DFT results

r2SCAN+rVV10 with HSE06 band edges predicts that Fm-3m KI(100) on P4/nmm NaMgAs(001) has a VBO (KI − NaMgAs) of -2.51 eV and a CBO (KI − NaMgAs) of 0.440 eV. r2SCAN+rVV10 with HSE06 band edges predicts that tetragonal AlInP2(100) [zincblende (110)]/cubic CrN(100) has a VBO (AlInP2 − CrN) of 0.101 eV and a CBO (AlInP2 − CrN) of 0.669 eV. r2SCAN+rVV10 with HSE06 band edges gives ferroelectric orthorhombic ZrO2(100)/Ruddlesden-Popper Ba2ZrS4(001) a VBO (ZrO2 − Ba2ZrS4) of -2.02 eV and a CBO (ZrO2 − Ba2ZrS4) of 2.12 eV. r2SCAN+rVV10 with HSE06 band edges predicts that pyrite-type RuSe2(100)/cubic BaSnO3(100) has a VBO (RuSe2 − BaSnO3) of 0.238 eV and a CBO (RuSe2 − BaSnO3) of -1.12 eV. r2SCAN+rVV10 with HSE06 band edges predicts that perovskite YScO3(100)/cubic ScPtSb(110) has a VBO (YScO3 − ScPtSb) of -3.51 eV and a CBO (YScO3 − ScPtSb) of 2.01 eV. r2SCAN+rVV10 with HSE06 band edges predicts that F-43m BAs(110) on Pnma SrCaGe(001) has a VBO (BAs − SrCaGe) of -0.33 eV and a CBO (BAs − SrCaGe) of 0.57 eV. r2SCAN+rVV10 with HSE06 band edges predicts that tetragonal CdSiAs2(101)/tetragonal ZnSnP2(101), coincidence cell 2 (remark: not checked against measurements) has a VBO (CdSiAs2 − ZnSnP2) of 0.20 eV and a CBO (CdSiAs2 − ZnSnP2) of -0.07 eV. r2SCAN+rVV10 with HSE06 band edges predicts that hexagonal MoS2(0001)/tetragonal PbTiO3(100) has a VBO (MoS2 − PbTiO3) of 0.10 eV and a CBO (MoS2 − PbTiO3) of -1.31 eV. r2SCAN+rVV10 with HSE06 band edges gives tetragonal CuInSe2(103)/tetragonal CuInS2(103), coincidence cell 3 (remark: not checked against measurements) a VBO (CuInSe2 − CuInS2) of 0.23 eV and a CBO (CuInSe2 − CuInS2) of -0.22 eV. In the lab, the interface of CuInS2 with CuInSe2 shows a valence band offset of 0.87 eV (in size, core-level XPS). r2SCAN+rVV10 with HSE06 band edges gives rock-salt LiF(100)/cubic Si(100) a VBO (LiF − Si) of -4.70 eV and a CBO (LiF − Si) of 6.03 eV. r2SCAN+rVV10 with HSE06 band edges gives Pmmn CrSBr(001) on Fm-3m CaO(100) a VBO (CrSBr − CaO) of -0.925 eV and a CBO (CrSBr − CaO) of -4.50 eV. r2SCAN+rVV10 with HSE06 band edges gives wurtz-stannite Cu2MgSiS4(110)/tetragonal Ca4As2O(001) a VBO (Cu2MgSiS4 − Ca4As2O) of -1.07 eV and a CBO (Cu2MgSiS4 − Ca4As2O) of 0.173 eV.